Calculated properties

Sn3Ge5Si2O20 (#35) by HSE06 => calculated smallest direct band-gap energy Eg,dir 3.62 eV
AgMg2WO6 (#1) by HSE06 => calculated smallest direct band-gap energy Eg,dir 1.37 eV, calculated band gap including spin-orbit coupling 1.37 eV
Pu2OCl3 (#12) by r2SCAN+U => calculated smallest direct band-gap energy Eg,dir 0.32 eV, calculated band gap including spin-orbit coupling 0.38 eV
TlCuMnTe2 (I-4m2) by HSE06 => calculated smallest direct band-gap energy Eg,dir 1.26 eV